Crystal	Symmetry	Theory	Result
ordered Rb0.5K0.5NaSe	No. 99	SevenNet-0 (machine-learned potential)	volume of the unit cell 187.1 Å³; number of atoms in the cell 6
CaW4O12	No. 229	r2SCAN	unit-cell volume 449.1 Å³; number of formula units Z 2; volume per atom 13.21 Å³